{"formula": "B2 MgTl", "sg": "Pm-3m", "xc": "DFT (r2SCAN)", "average volume of magnesium atoms by Bader partitioning [Å³]": 8.6, "average volume of thallium atoms by Bader partitioning [Å³]": 39.2}
{"formula": "PdNiPtSi2", "sg": "Pmc2_1", "case": "(100) biaxial strain, ε = +2.4%", "xc": "DFT-PBEsol", "mean density of states in a window of roughly ±0.2 eV centred on EF [states/eV per atom]": 0.186, "ΔE vs. the undeformed cell [meV/atom]": 9.571, "average in-plane stress (tensile positive) [GPa]": 4.941}